Computed values

| Crystal | Symmetry | System | Theory | Result |
|---|---|---|---|---|
| CsMo<sub>2</sub>O<sub>13</sub>P<sub>3</sub> | #13 | - | r2SCAN+U | field gradient Vzz (Cs) -6.04 ×10²¹ V/m²; field gradient's asymmetry (Cs) 0.21; quadrupole coupling size (Cs) 0.501 MHz; highest NQR line (Cs) 0.107 MHz; field gradient Vzz (Mo) 4.08 ×10²¹ V/m²; field gradient's asymmetry (Mo) 0.56 |
| Zn<sub>4</sub>Hg<sub>2</sub>SeTe<sub>5</sub> | #156 | Au substitutional on Zn (site 1 of 4), 1 of 12 replaced | SevenNet-l3i5 (machine-learned potential) | substitution energy 1.0 eV |